Simulation summary

[PBEsol+DMFT] Ni3Sb2As2 (P21/c): electronic specific heat coefficient Cel/T = 8.603 mJ/(mol K²)
[DFT (r2SCAN)] La3NiAg (C2/m): energy above the convex hull = 39 meV atom⁻¹, E_coh = 4.06 eV per atom, Fermi-level density of states = 0.99 per eV per atom, γ_band = 11.70 mJ/(mol K²), crystal density = 7.00 g/cm³
[PBEsol+DMFT] TiMoSi3C5 (P3m1), +1% biaxial strain in the (0001) plane: electronic specific heat coefficient Cel/T = 7.06 mJ/(mol K²)
[r²SCAN+U] Ca3Mn2SbO9 (P-1): energy above the convex hull = 22 meV atom⁻¹, Fermi-level density of states = 0.03 per eV per atom, γ_band = 1.1 mJ/(mol K²), crystal density = 4.88 g/cm³, E_form (SOC) = -2.526 eV per atom
[DFT (r2SCAN)] MgRhCuAu (F-43m): energy above the convex hull = 40 meV atom⁻¹, E_coh = 3.90 eV per atom, Fermi-level density of states = 0.22 per eV per atom, γ_band = 2.12 mJ/(mol K²), crystal density = 11.12 g/cm³, E_form (SOC) = -0.297 eV per atom
[a learned potential, harmonic, on a structure that the potential relaxed and DFT didn't] Na2MgMnF6 (Pca21): first phononic band gap edge ratio from a machine-learned interatomic potential (upper/lower, 1 when there is no gap) = 1, vibrational zero-point energy calculated with a machine learning force field = 48.1 meV atom⁻¹, vibrational entropy at 298 K from a machine-learning potential = 246 J/(mol K)
[PBEsol+DMFT] W2MoCrN4 (P-62m): electronic specific heat coefficient Cel/T = 16.768 mJ/(mol K²)
[DFT (r2SCAN)] LaHf4N6 (Cmcm): energy above the convex hull = 0.0 meV atom⁻¹, E_coh = 7.20 eV per atom, Fermi-level density of states = 0.10 per eV per atom, γ_band = 2.6 mJ/(mol K²), crystal density = 10.96 g/cm³, E_form (SOC) = -1.916 eV per atom